With HSE06 hybrid DFT, we obtain for AgGaSe$_{2}$O$_{8}$ (C2/m) a unit cell volume of 339.7 Å³ and a number of atoms in the cell of 24. With SevenNet-0+D3(BJ) (machine-learned potential), we obtain for BaSeSO6 (R3) a conventional cell volume (hexagonal axes, 27 atoms) of 550.3 Å³.